Simulation summary

According to r²SCAN, Ba6GaGe2 in Immm has a theoretical bandgap of 0.00 eV.
According to DD-r²SCANH, CsB2NbO6 in R-3m has a theoretical bandgap of 5.27 eV.
At the r²SCAN level, Laves phase U2Fe3Ge shows a theoretical bandgap of 0.00 eV.
At the HSE06 level, BaZr(PO4)2 in P-3 shows a theoretical bandgap of 6.25 eV.
According to r²SCAN, HgCd4Se4Te in Imm2 has a theoretical bandgap of 0.55 eV.
According to PBEsol, RbBe4As2P in C2/m has a theoretical bandgap of 0.00 eV.
At the HSE06 level, Pb4Te3I2 in C2/m shows a theoretical bandgap of 1.55 eV.
At the PBEsol level, a (101) slab of VMo2B2 in P4/mbm (8.2-Å-thick slab) shows a theoretical bandgap of 0.00 eV.